First-principles data

At the DFT-LDA level, infinite-layer CuSrO2 shows a unit cell volume (4 atoms) of 49.88 Å³ and a volume per atom of 12.47 Å³.

At the GGA-PBEsol level, tetragonal Pd2CaAs2 in P4/mmm, tetragonal shows a unit cell volume of 93.78 Å³, a number of formula units Z of 1 and a volume per atom of 18.76 Å³.

At the r2SCAN+rVV10 level, tetragonal SnLa4P2 in I-42d, tetragonal shows a unit cell volume (28 atoms) of 801.4 Å³ and a volume per atom of 28.62 Å³.

According to r2SCAN+rVV10, ScPdP in F-43m has a unit cell volume of 210.8 Å³ and a number of formula units Z of 4.

At the PET-OMat-S (machine-learned potential) level, cubic CoSi in Fm-3m, cubic shows a unit cell volume (8 atoms) of 101.9 Å³.

At the GGA-PBEsol level, GaAlAs2 in R-3m shows a unit cell volume (hexagonal axes, 12 atoms) of 222.2 Å³ and a volume per atom of 18.52 Å³.

According to rev-vdW-DF2, monoclinic BiSnSbTe4 in P2_1/m, monoclinic has a unit cell volume of 467.8 Å³ and a number of formula units Z of 2.

At the r²SCAN level, monoclinic WHgCa2O6 in P2_1/c, monoclinic shows a unit cell volume (20 atoms) of 261.0 Å³ and a volume per atom of 13.05 Å³.